At the DFT-r2SCAN level, Ta2Nb5Pd (I4/mmm) shows a C11 of 288 GPa, a C12 of 141 GPa, a C13 of 144 GPa, a C33 of 293 GPa, a C44 of 48.7 GPa and a C66 of 46.2 GPa.
According to DFT-r2SCAN, Mg5Rh4In (P4/mmm, tetragonal) has a ΔE_f of -0.4 eV atom⁻¹.